Li₂IrBr₄Cl₂ (space group P-1, no. 2) by rev-vdW-DF2 → volume of the conventional unit cell (Z = 1) 207.0 Å³
TiMoN₂ (space group P-6m2, no. 187) by RPBE → volume of the conventional unit cell 39.87 Å³, number of formula units Z 1
NaCd13 (space group Fm-3c) by r²SCAN → volume of the conventional unit cell 2625 Å³, number of formula units Z 8
AuCuCoSn (space group P3m1, no. 156) by HSEsol → volume of the conventional unit cell 65.97 Å³, number of atoms in the cell 4